Calculated properties

[r2SCAN+DMFT at 600 K with a fixed double counting] Fe7Mn (Fm-3m): magnetic-ion contribution to the states at the poorer edge of the DMFT gap (0 if there is no gap or a wide band sets it) = 0.00 %
[PBEsol+DMFT at 600 K with a fixed double counting] Pt5NiSr3 (P-3m1), double counting: fixed, kelvin: 600: magnetic-ion contribution to the states at the poorer edge of the DMFT gap (0 if there is no gap or a wide band sets it) = 0.00 %
[PBEsol+DMFT at 600 K with a fixed double counting] Pb4Ni3La4 (R3): magnetic-ion contribution to the states at the poorer edge of the DMFT gap (0 if there is no gap or a wide band sets it) = 0.00 %
[r2SCAN+DMFT at 600 K with a fixed double counting] ZnMn3Nb3Si2 (P-6): magnetic-ion contribution to the states at the poorer edge of the DMFT gap (0 if there is no gap or a wide band sets it) = 0.00 %
[r2SCAN+DMFT at 600 K with a fixed double counting] MnFe3Al4 (P4/mmm), double counting: fixed, kelvin: 600: magnetic-ion contribution to the states at the poorer edge of the DMFT gap (0 if there is no gap or a wide band sets it) = 0.00 %
[r2SCAN+DMFT at 600 K with a fixed double counting] MnNbSi (P-62m), double counting: fixed, bands: r2scan, kelvin: 600: magnetic-ion contribution to the states at the poorer edge of the DMFT gap (0 if there is no gap or a wide band sets it) = 0.00 %
[r2SCAN+DMFT at 600 K with a fixed double counting] AlFe4Ge (C2/m): magnetic-ion contribution to the states at the poorer edge of the DMFT gap (0 if there is no gap or a wide band sets it) = 0.00 %
[PBEsol+DMFT at 600 K with U = 4 eV and a fixed double counting] Co4Ni (I4/m), u: 4.0, double counting: fixed, bands: pbesol, kelvin: 600: magnetic-ion contribution to the states at the poorer edge of the DMFT gap (0 if there is no gap or a wide band sets it) = 0.00 %
[r2SCAN+DMFT at 600 K] SnGaNi6 (P4/mmm), double counting: following, bands: r2scan, kelvin: 600: magnetic-ion contribution to the states at the poorer edge of the DMFT gap (0 if there is no gap or a wide band sets it) = 0.00 %
[r2SCAN+DMFT at 600 K with a fixed double counting] Mo3B (Cmcm): magnetic-ion contribution to the states at the poorer edge of the DMFT gap (0 if there is no gap or a wide band sets it) = 0.00 %
[PBEsol+DMFT at 600 K with a fixed double counting] Mn2YGeC (Cmcm), double counting: fixed, bands: pbesol, kelvin: 600: magnetic-ion contribution to the states at the poorer edge of the DMFT gap (0 if there is no gap or a wide band sets it) = 0.00 %
[r2SCAN+DMFT at 600 K with a fixed double counting] Ti2BaSb2 (I4/mmm), double counting: fixed, bands: r2scan, kelvin: 600: magnetic-ion contribution to the states at the poorer edge of the DMFT gap (0 if there is no gap or a wide band sets it) = 0.00 %
[PBEsol+DMFT at 600 K with a fixed double counting] Pd3Ni2 (P4/nmm), double counting: fixed, bands: pbesol, kelvin: 600: magnetic-ion contribution to the states at the poorer edge of the DMFT gap (0 if there is no gap or a wide band sets it) = 0.00 %
[r2SCAN+DMFT at 600 K with a fixed double counting] Cr2Hf (Fd-3m), double counting: fixed, bands: r2scan, kelvin: 600: magnetic-ion contribution to the states at the poorer edge of the DMFT gap (0 if there is no gap or a wide band sets it) = 0.00 %, DMFT average long-lived local moment per Cr atom = 0.08 Bohr magnetons
[PBEsol+DMFT at 600 K with a fixed double counting] GaNi2SiS4 (I-4), double counting: fixed, bands: pbesol, kelvin: 600: magnetic-ion contribution to the states at the poorer edge of the DMFT gap (0 if there is no gap or a wide band sets it) = 0.00 %
[r2SCAN+DMFT at 600 K with a fixed double counting] Ti3Si2 (P4/mbm): magnetic-ion contribution to the states at the poorer edge of the DMFT gap (0 if there is no gap or a wide band sets it) = 0.00 %
[PBEsol+DMFT at 600 K with no 4f levels on trivalent Ce] MnCe2N3 (Immm), double counting: following, bands: pbesol, kelvin: 600: magnetic-ion contribution to the states at the poorer edge of the DMFT gap (0 if there is no gap or a wide band sets it) = 0.00 %
[r2SCAN+DMFT at 600 K with a fixed double counting] TiCu2NaTe3 (R3m), double counting: fixed, bands: r2scan, kelvin: 600: magnetic-ion contribution to the states at the poorer edge of the DMFT gap (0 if there is no gap or a wide band sets it) = 0.00 %
[r2SCAN+DMFT at 600 K with a fixed double counting] Bi9Co2La9 (I4/mmm), double counting: fixed, bands: r2scan, kelvin: 600: magnetic-ion contribution to the states at the poorer edge of the DMFT gap (0 if there is no gap or a wide band sets it) = 0.00 %
[r2SCAN+DMFT at 600 K] VMgO3 (Cmcm), double counting: following, kelvin: 600: magnetic-ion contribution to the states at the poorer edge of the DMFT gap (0 if there is no gap or a wide band sets it) = 81 %
[PBEsol+DMFT at 600 K] Cu5Li2Si4O14 (P-1): magnetic-ion contribution to the states at the poorer edge of the DMFT gap (0 if there is no gap or a wide band sets it) = 49 %
[PBEsol+DMFT at 600 K with a fixed double counting] TiMn3Cu2S8 (R-3m): magnetic-ion contribution to the states at the poorer edge of the DMFT gap (0 if there is no gap or a wide band sets it) = 0.00 %
[PBEsol+DMFT at 600 K with a fixed double counting] VPd2 (Immm), double counting: fixed, kelvin: 600: magnetic-ion contribution to the states at the poorer edge of the DMFT gap (0 if there is no gap or a wide band sets it) = 0.00 %
[PBEsol+DMFT at 600 K with a fixed double counting] NbFeTe (F-43m), double counting: fixed, bands: pbesol, kelvin: 600: magnetic-ion contribution to the states at the poorer edge of the DMFT gap (0 if there is no gap or a wide band sets it) = 0.00 %